DFT results

According to r²SCAN, Ta<sub>2</sub>LuYO<sub>8</sub> (space group C2, No. 5) has a unit cell volume of 289.1 Å³ and a number of formula units Z of 2. According to GGA-PBEsol, Nb<sub>2</sub>Hf<sub>2</sub>C<sub>3</sub> (space group P-1, No. 2) has a conventional cell volume (Z = 1) of 91.85 Å³.